Calculations on ScTiAs (space group No. 139) with r²SCAN yield a cell volume V (12 atoms) of 214.7 Å³.

With r²SCAN, we obtain for Cu3Cl4 (space group No. 14) a cell volume V of 298.9 Å³, a number of atoms in the cell of 14 and a volume per atom of 21.35 Å³.

Calculations on Ge3Te4 (space group No. 19) with r²SCAN+rVV10 yield a cell volume V of 858.8 Å³, a number of formula units Z of 4 and a volume per atom of 30.67 Å³.

With HSE06, we obtain for TiSiO2F4 (space group No. 67) a cell volume V (32 atoms) of 618.9 Å³ and a volume per atom of 19.34 Å³.

Calculations on ZnGaAlSe4 (space group I-4) with r²SCAN yield a cell volume V (Z = 2) of 338.5 Å³.

With HSE06, we obtain for HfTiN2 (space group No. 166) a cell volume V (hexagonal axes) of 125.8 Å³ and a number of formula units Z of 3.

With MACE-MPA-0 (machine-learned potential), we obtain for Co6Sn5Al (space group Cmmm) a cell volume V of 350.4 Å³ and a number of formula units Z of 2.

With r²SCAN, we obtain for HBO2 (space group No. 9) a cell volume V (16 atoms) of 112.8 Å³.

With r²SCAN+rVV10, we obtain for GeSeS (space group Pmm2) a cell volume V of 72.87 Å³ and a number of atoms in the cell of 3.

With r²SCAN+rVV10, we obtain for GePS (space group C2/m) a cell volume V of 268.9 Å³ and a number of formula units Z of 4.

Calculations on Ba4As2S (space group No. 122) with r²SCAN+rVV10 yield a cell volume V of 945.6 Å³ and a number of atoms in the cell of 28.

With r²SCAN+U, we obtain for TlCuOsO5 (space group C2/c) a cell volume V (32 atoms) of 437.8 Å³.

With LDA, we obtain for NaIBr2 (space group C2/m) a cell volume V (8 atoms) of 270.6 Å³.

Calculations on GeSi3 (space group No. 187) with PBEsol yield a cell volume V (8 atoms) of 164.9 Å³.

With r²SCAN+rVV10, we obtain for Na2CrO4 (space group I-42m) a cell volume V of 238.4 Å³ and a number of formula units Z of 2.

Calculations on hexagonal GaTe with LDA yield a cell volume V (8 atoms) of 230.9 Å³.